Calculated properties

Ba2Hg2PBiO in Cm | r2SCAN (remark: doubtful: the cells may differ in a second way, such as a distortion that only some of them made, so their differences needn't come from the stated change) | unit cell volume 413.8 Å³ | number of atoms in the cell 14
Na2HfSO6 in R-3 | HISS+SOC | unit cell volume (hexagonal axes) 295.6 Å³ | number of formula units Z 3
SrPu(BO₃)₂ in R-3 | r2SCAN+U | volume of the unit cell (hexagonal axes, 30 atoms) 397.8 Å³
CuGaCl4 in I-4 | PBEsol | unit cell volume (Z = 2) 302.1 Å³